DFT results

formula; symmetry; theory; remark; result
rhombohedral manganese trichloride; R-3; r²SCAN+rVV10; -; "crystallographic density Dx 2.962 g/cm3; ⟨dNN⟩ 2.376 Å; unit-cell parameter a 6.069 Å; length of lattice vector c 17.01 Å; Mn-site bond length averaged over the 6 nearest neighbours 2.377 Å"
RbKPdP2; Cmcm; r²SCAN+rVV10; -; "crystallographic density Dx 3.68 g/cm3; energy above the lowest-energy combination of other phases -15 meV/atom; cohesion energy 3.30 eV/atom"
orthorhombic Al2SrTe4; Fddd; r²SCAN+rVV10; -; "crystallographic density Dx 4.64 g/cm3; energy above the lowest-energy combination of other phases 6 meV/atom; cohesion energy 3.77 eV/atom"
Fe0.748Co0.05Nb0.02Ag0.002B0.18 metallic glass; -; r²SCAN; a learned potential made the glass; mass density ρm 7.50 g/cm3